1. cadmium tin arsenide (CdSnAs₂) in No. 38: DFT-r2SCAN atomic volume 29 Å^3/atom
2. Ca2Pd2Sn in Immm: vdW-DF-cx atomic volume 22 Å^3/atom
3. indium aluminum antimonide (In₅Al₃Sb₈) in No. 8: MACE-MPA-0 (machine-learned potential) atomic volume 34 Å^3/atom
4. Cr-Al compound CrAl₃ in No. 139, -2% uniaxial strain along [001]: DFT-PBEsol (remark: not the ground state) atomic volume 14 Å^3/atom
5. antiperovskite Sc3AlC in Pm-3m: DFT-r2SCAN atomic volume 18 Å^3/atom
6. beryllium mercury zinc telluride (BeHg₂ZnTe₄) in No. 160, +2.4% biaxial strain in the (10-10) plane: DFT-PBEsol atomic volume 30 Å^3/atom
7. AsBaIZn in No. 166: rVV10 atomic volume 33 Å^3/atom
8. C₂₂H₂₄O₈ in No. 2: r²SCAN+rVV10 atomic volume 9 Å^3/atom